hexagonal BaSn3O4 (No. 190), (11-20) slab, terminated by half a layer of Sn, with half a layer of O, half a layer of Sn and BaO beneath, from the bulk band edges
functional: HSE06
VBM depth below vacuum: 4.43 eV

orthorhombic Ba2CuF6 (No. 64), (110) slab, F-terminated, with Ba beneath, from the bulk band edges
functional: r2SCAN
VBM depth below vacuum: 5.17 eV

trigonal SrZnNiF6 (No. 163), (10-11) slab, F-terminated, with F and Zn beneath, from the bulk band edges
functional: r2SCAN+U
VBM depth below vacuum: 7.60 eV

orthorhombic Ba3Ti2O7 (No. 42), (110) slab, terminated by half a layer of O, with BaO, half a layer of O and Ti beneath, from the bulk band edges
functional: r2SCAN
VBM depth below vacuum: 5.47 eV

monoclinic MgNbF6 (No. 12), (11-1) slab, terminated by half a layer of F, with F beneath, from the bulk band edges
functional: r2SCAN
VBM depth below vacuum: 5.27 eV

monoclinic Ga4GeS7 (No. 7), (010) slab, GaS-terminated, with Ge beneath, from the bulk band edges
functional: HSE06
VBM depth below vacuum: 6.57 eV

orthorhombic MgPd3O6 (No. 65), (021) slab
functional: r2SCAN+rVV10
VBM depth below vacuum: 6.25 eV

tetragonal Ga2SiTe (No. 115), (112) slab
functional: r2SCAN
VBM depth below vacuum: 5.11 eV

orthorhombic BaTe2 (No. 62), (001) slab, Te-terminated, with Ba beneath, from the bulk band edges
functional: r2SCAN+rVV10
VBM depth below vacuum: 3.99 eV

Ge2Bi2Se5, 2D slab, in-plane εxx = εyy = +0.5%
functional: PBEsol
VBM depth below vacuum: 5.46 eV

Ga(NH3)F3 (Aem2), (100) surface, ending in half a plane of F over H2F, from the bulk band edges
functional: HSE06
VBM depth below vacuum: 10.56 eV

orthorhombic SrMgH4 (No. 36), (010) slab, film thickness 13.3 Å
functional: sX-LDA
VBM depth below vacuum: 5.39 eV